r²SCAN+U gives CrIO$_8$S$_2$ (C2/m, No. 12) a size of the spin moment per chromium atom with spin-orbit interaction included of 2.42 μB.
r²SCAN+U gives NpO$_6$Y$_2$ (P4$_2$/mnm, No. 136) a size of the spin moment per neptunium atom with spin-orbit interaction included of 0.98 μB.